DFT results

[Stillinger-Weber (force field)] Hg6SSeTe4 (P3m1) (remark: without LO-TO splitting): highest optical phonon frequency at Γ = 316 cm⁻¹
[revPBE+D3] IrBaO3 (Pm-3m): formation energy = -1.4 eV per atom
[r²SCAN] Cr3SnC (Cmcm): ρ_calc = 6.85 g cm⁻³, atomization energy per atom = 4.17 eV per atom, density of states at the Fermi level = 0.539 per eV per atom
[r²SCAN] Rh5HfGe (P4/mmm): formation energy = -0.6 eV per atom